Calculated properties

* intermetallic Zr<sub>2</sub>Ti<sub>3</sub>In<sub>3</sub> (Immm): r2SCAN fastest magnon speed 36 km/s, slowest magnon speed 21 km/s